Calculated properties

At the DFT (PBE) level, Cs2KGaF6 (Fm-3m) shows a unit cell volume of 768.8 Å³ and a number of formula units Z of 4.

According to vdW-DF3-opt2, Pb3Hg3S4Se2 (P3m1) has a conventional cell volume (Z = 1) of 376.8 Å³.

At the DFT (PBEsol) level, Ba2Sr3Pd (Immm) shows a cell volume (Z = 2) of 567.7 Å³ and a volume per atom of 47.31 Å³.

At the r2SCAN meta-GGA level, PtCu3 (Fmmm) shows a unit cell volume of 200.5 Å³ and a number of atoms in the cell of 16.

According to r2SCAN meta-GGA, Be4Sn5As4 (F-43m) has a conventional cell volume of 3968 Å³ and a number of formula units Z of 4.

According to DFT (PBE), ZnSnSi2O7 (C2) has a unit cell volume of 258.4 Å³, a number of formula units Z of 2 and a volume per atom of 11.75 Å³.

According to r2SCAN meta-GGA, In3AlN4 (Pmn21) has a unit cell volume of 225.4 Å³ and a number of atoms in the cell of 16.

At the DFT (PBEsol) level, CdPt2In (Pmm2) shows a volume of the conventional unit cell of 68.09 Å³ and a number of formula units Z of 1.

According to DFT (PBEsol), AgAlGeS4 (I-4) has a cell volume (14 atoms) of 307.1 Å³.

According to r2SCAN+rVV10, Cs2HfO3 (Cmce) has a volume of the conventional unit cell of 1146 Å³ and a number of formula units Z of 8.

At the r2SCAN+SOC level, ZrWTi2Si4 (Pm) shows a unit cell volume (Z = 1) of 121.7 Å³ and a volume per atom of 15.22 Å³.

At the PBE+D3(BJ) level, epsilon-indium monoselenide (P-6m2) shows a unit-cell volume of 234.6 Å³, a number of atoms in the cell of 8 and a volume per atom of 29.32 Å³.